cubic perovskite BTO | RPBE | volume of the conventional unit cell: 66.76 Å³ | number of formula units Z: 1 | volume per atom: 13.35 Å³
Ag3PO4 (P-43n) | BEEF-vdW | volume of the conventional unit cell (16 atoms): 232.8 Å³
monoclinic In2SeS (Cm) | PBE+D3(BJ) | volume of the conventional unit cell (24 atoms): 660.0 Å³ | volume per atom: 27.50 Å³
tetragonal silicon disulfide | rev-vdW-DF2 | volume of the conventional unit cell: 259.0 Å³ | number of atoms in the cell: 12
trigonal Eu2H3Cl (P-3m1) | r²SCAN | volume of the conventional unit cell (6 atoms): 94.58 Å³
orthorhombic dicobalt nitride (Pnnm) | r²SCAN | volume of the conventional unit cell (6 atoms): 53.65 Å³ | volume per atom: 8.942 Å³
Chevrel-phase Mo6YS8 | r²SCAN | volume of the conventional unit cell (hexagonal axes): 819.0 Å³ | number of atoms in the cell: 45
stannite-type copper zinc germanium selenide | PBEsol | volume of the conventional unit cell: 343.3 Å³ | number of atoms in the cell: 16
CsRbCaThSe4 (P2/m) | r2SCAN+rVV10 | volume of the conventional unit cell (8 atoms): 266.1 Å³
Sb2Se3 (P-3m1) | PBEsol+D3(BJ) | volume of the conventional unit cell (5 atoms): 128.9 Å³
monoclinic LiNaK4B2P4 (Cm) | LDA | volume of the conventional unit cell: 573.1 Å³ | number of formula units Z: 2 | volume per atom: 23.88 Å³
tetragonal VLi2KO4 (I-42m) | AM05 | volume of the conventional unit cell (16 atoms): 202.4 Å³ | volume per atom: 12.65 Å³
monoclinic AuPt2La (C2/m) | HSE06 | volume of the conventional unit cell (Z = 2): 155.3 Å³
monoclinic Al7P3As4 (C2) | GFN1-xTB (tight binding) | volume of the conventional unit cell: 601.0 Å³ | number of formula units Z: 2 | volume per atom: 21.46 Å³
B2 ruthenium aluminide (Pm-3m) | PBE | volume of the conventional unit cell (Z = 1): 27.09 Å³ | volume per atom: 13.54 Å³
monoclinic CuLaSe2 (P2_1/c) | r2SCAN+rVV10 | volume of the conventional unit cell (16 atoms): 367.2 Å³ | volume per atom: 22.95 Å³